Computed values

1. LiSi3As3 in Cmc21: r²SCAN+rVV10 net magnetic moment 0.00 μB per formula unit
2. PbCu2S2 in Pnma: r²SCAN+rVV10 total magnetic moment 0.00 μB/formula unit